Calculated properties

When Ti2Pd3 (Cmcm) is calculated with DFT (r2SCAN), the imaginary part of the interband dielectric function at 3 eV is 18 and the imaginary part of the interband dielectric function at 5 eV is 9.6.
We ran DFT (r2SCAN) on HfPt2Al3 (Pmc21) and found that its imaginary part of the interband dielectric function at 0.5 eV is 68, its imaginary part of the interband dielectric function at 0.75 eV is 61, its imaginary part of the interband dielectric function at 1 eV is 49, its imaginary part of the interband dielectric function at 1.25 eV is 38, its imaginary part of the interband dielectric function at 1.5 eV is 31 and its imaginary part of the interband dielectric function at 2 eV is 23.
We ran DFT (r2SCAN) on Mn2Ni4GaAl (#123) and found that its imaginary part of the interband dielectric function at 0.5 eV is 11, its imaginary part of the interband dielectric function at 0.75 eV is 8.7, its imaginary part of the interband dielectric function at 1 eV is 8.4, its imaginary part of the interband dielectric function at 1.25 eV is 7.5, its imaginary part of the interband dielectric function at 1.5 eV is 9.1 and its imaginary part of the interband dielectric function at 2 eV is 13.
We ran DFT (r2SCAN) on Ni6InBi (#123) and found that its imaginary part of the interband dielectric function at 0.5 eV is 50, its imaginary part of the interband dielectric function at 0.75 eV is 80, its imaginary part of the interband dielectric function at 1 eV is 79, its imaginary part of the interband dielectric function at 1.25 eV is 66, its imaginary part of the interband dielectric function at 1.5 eV is 42 and its imaginary part of the interband dielectric function at 2 eV is 18.
We ran DFT (r2SCAN) on Pd9SnBi2 (#123) and found that its imaginary part of the interband dielectric function at 3 eV is 11 and its imaginary part of the interband dielectric function at 5 eV is 7.1.
When TiPdCu (#107) is calculated with DFT (r2SCAN), the imaginary part of the interband dielectric function at 3 eV is 23 and the imaginary part of the interband dielectric function at 5 eV is 9.2.
When La2Cu4AuGa3 (#115) is calculated with DFT (r2SCAN), the imaginary part of the interband dielectric function at 3 eV is 7.5 and the imaginary part of the interband dielectric function at 5 eV is 7.2.
We ran DFT (r2SCAN) on Y5Ag4Au (#123) and found that its imaginary part of the interband dielectric function at 3 eV is 5.4 and its imaginary part of the interband dielectric function at 5 eV is 5.1.
When Mg2CuAu4 (#139) is calculated with DFT (r2SCAN), the imaginary part of the interband dielectric function at 0.5 eV is 125, the imaginary part of the interband dielectric function at 0.75 eV is 72, the imaginary part of the interband dielectric function at 1 eV is 41, the imaginary part of the interband dielectric function at 1.25 eV is 22, the imaginary part of the interband dielectric function at 1.5 eV is 17 and the imaginary part of the interband dielectric function at 2 eV is 12.
When Zr6PdSb2 (#189) is calculated with DFT (r2SCAN), the imaginary part of the interband dielectric function at 0.5 eV is 41, the imaginary part of the interband dielectric function at 0.75 eV is 33, the imaginary part of the interband dielectric function at 1 eV is 32, the imaginary part of the interband dielectric function at 1.25 eV is 36, the imaginary part of the interband dielectric function at 1.5 eV is 32 and the imaginary part of the interband dielectric function at 2 eV is 21.
When Y3PdGa3Si2 (#189) is calculated with DFT (r2SCAN), the imaginary part of the interband dielectric function at 0.5 eV is 29, the imaginary part of the interband dielectric function at 0.75 eV is 22, the imaginary part of the interband dielectric function at 1 eV is 18, the imaginary part of the interband dielectric function at 1.25 eV is 22, the imaginary part of the interband dielectric function at 1.5 eV is 24 and the imaginary part of the interband dielectric function at 2 eV is 23.
We ran DFT (r2SCAN) on Y2AgGa3 (#156) and found that its imaginary part of the interband dielectric function at 3 eV is 15 and its imaginary part of the interband dielectric function at 5 eV is 7.6.
We ran DFT (r2SCAN) on RhGa5 (#63) and found that its imaginary part of the interband dielectric function at 0.5 eV is 61, its imaginary part of the interband dielectric function at 0.75 eV is 39, its imaginary part of the interband dielectric function at 1 eV is 31, its imaginary part of the interband dielectric function at 1.25 eV is 30, its imaginary part of the interband dielectric function at 1.5 eV is 31 and its imaginary part of the interband dielectric function at 2 eV is 25.
When HfTeSe (#11) is calculated with r²SCAN+rVV10, the imaginary part of the interband dielectric function at 3 eV is 4.5 and the imaginary part of the interband dielectric function at 5 eV is 9.1.
We ran DFT (r2SCAN) on Ba3InSb2O9 (#164) and found that its imaginary part of the interband dielectric function at 3 eV is 0.21 and its imaginary part of the interband dielectric function at 5 eV is 1.3.
We ran DFT (r2SCAN) on Ca2Pt4Ga3Sn (#115) and found that its imaginary part of the interband dielectric function at 3 eV is 7.1 and its imaginary part of the interband dielectric function at 5 eV is 6.7.
When AgZn14Ga (#38) is calculated with DFT (r2SCAN), the imaginary part of the interband dielectric function at 0.5 eV is 62, the imaginary part of the interband dielectric function at 0.75 eV is 20, the imaginary part of the interband dielectric function at 1 eV is 12, the imaginary part of the interband dielectric function at 1.25 eV is 21, the imaginary part of the interband dielectric function at 1.5 eV is 57 and the imaginary part of the interband dielectric function at 2 eV is 46.
We ran DFT (r2SCAN) on PuAlSiH (#187) and found that its imaginary part of the interband dielectric function at 3 eV is 17 and its imaginary part of the interband dielectric function at 5 eV is 12.
When Fe3Au2 (#139) is calculated with DFT (r2SCAN), the imaginary part of the interband dielectric function at 0.5 eV is 38, the imaginary part of the interband dielectric function at 0.75 eV is 30, the imaginary part of the interband dielectric function at 1 eV is 28, the imaginary part of the interband dielectric function at 1.25 eV is 21, the imaginary part of the interband dielectric function at 1.5 eV is 22 and the imaginary part of the interband dielectric function at 2 eV is 14.
When Sc6GaSn2 (#189) is calculated with DFT (r2SCAN), the imaginary part of the interband dielectric function at 3 eV is 11 and the imaginary part of the interband dielectric function at 5 eV is 7.4.
We ran DFT (r2SCAN) on Ag2Au4Zn3 (#12) and found that its imaginary part of the interband dielectric function at 0.5 eV is 71, its imaginary part of the interband dielectric function at 0.75 eV is 60, its imaginary part of the interband dielectric function at 1 eV is 41, its imaginary part of the interband dielectric function at 1.25 eV is 26, its imaginary part of the interband dielectric function at 1.5 eV is 13 and its imaginary part of the interband dielectric function at 2 eV is 7.2.
We ran DFT (r2SCAN) on Sr2CaPd2 (#71) and found that its imaginary part of the interband dielectric function at 3 eV is 6.5 and its imaginary part of the interband dielectric function at 5 eV is 2.9.
When Rh4Ge3P (Pm) is calculated with DFT (r2SCAN), the imaginary part of the interband dielectric function at 3 eV is 16 and the imaginary part of the interband dielectric function at 5 eV is 12.
We ran DFT (r2SCAN) on Mo2CrSi (#131) and found that its imaginary part of the interband dielectric function at 3 eV is 22 and its imaginary part of the interband dielectric function at 5 eV is 12.